DFT results

* Cs5AgSb2 in R-3m: r2SCAN + SOC valence spin splitting 0.00 meV, valence spin splitting coefficient α 0.00 eV Å, conduction spin splitting 0.00 meV, conduction spin splitting coefficient α 0.00 eV Å
* CsRbCd2Sb2 in P-3m1: r2SCAN + SOC valence spin splitting 0.00 meV, valence spin splitting coefficient α 0.00 eV Å, conduction spin splitting 0.00 meV, conduction spin splitting coefficient α 0.00 eV Å
* CsTlCO3 in C2/m: r2SCAN + SOC valence spin splitting 0.00 meV, valence spin splitting coefficient α 0.00 eV Å, conduction spin splitting 0.00 meV, conduction spin splitting coefficient α 0.00 eV Å
* CsGaHP3O10 in P2/c: r2SCAN + SOC valence spin splitting 0.00 meV, valence spin splitting coefficient α 0.00 eV Å, conduction spin splitting 0.00 meV, conduction spin splitting coefficient α 0.00 eV Å
* Nb9O21(AsO4) in C2: r2SCAN + SOC valence spin splitting 2 meV, conduction spin splitting 0.00 meV
* Na2Sn(C2O4)2 in C2/c: r2SCAN + SOC valence spin splitting 0.00 meV, valence spin splitting coefficient α 0.00 eV Å, conduction spin splitting 0.00 meV, conduction spin splitting coefficient α 0.00 eV Å
* C13H13AgN2O2S in P-1: r2SCAN + SOC valence spin splitting 0.00 meV, valence spin splitting coefficient α 0.00 eV Å, conduction spin splitting 0.00 meV, conduction spin splitting coefficient α 0.00 eV Å
* FrLiCu2Cl4 in I222: r2SCAN + SOC valence spin splitting 1 meV, conduction spin splitting 0.00 meV
* Tl2AgICl6 in C2/m: r2SCAN + SOC valence spin splitting 0.00 meV, valence spin splitting coefficient α 0.00 eV Å, conduction spin splitting 0.00 meV, conduction spin splitting coefficient α 0.00 eV Å
* Zn3Sn2O7 in Cmc21: r2SCAN + SOC valence spin splitting 0.00 meV, conduction spin splitting 0.00 meV
* Zn3AsAt3 in Pm: r2SCAN + SOC valence spin splitting 7 meV, valence spin splitting coefficient α 0.47 eV Å, conduction spin splitting 22 meV, conduction spin splitting coefficient α 0.95 eV Å
* K2SeS2 in Cmc21: r2SCAN + SOC valence spin splitting 1 meV, conduction spin splitting 0.00 meV, conduction spin splitting coefficient α 0.20 eV Å
* SrAlH5 in Pbcm: r2SCAN + SOC valence spin splitting 0.00 meV, valence spin splitting coefficient α 0.00 eV Å, conduction spin splitting 0.00 meV, conduction spin splitting coefficient α 0.00 eV Å
* Sr2PbI6 in C2/m: r2SCAN + SOC valence spin splitting 0.00 meV, valence spin splitting coefficient α 0.00 eV Å, conduction spin splitting 0.00 meV, conduction spin splitting coefficient α 0.00 eV Å
* KPb2IO6 in P21/c: r2SCAN + SOC valence spin splitting 0.00 meV, valence spin splitting coefficient α 0.00 eV Å, conduction spin splitting 0.00 meV, conduction spin splitting coefficient α 0.00 eV Å
* TaNiGa in F-43m: r2SCAN + SOC valence spin splitting 0.00 meV, valence spin splitting coefficient α 0.05 eV Å, conduction spin splitting 7 meV, conduction spin splitting coefficient α 0.33 eV Å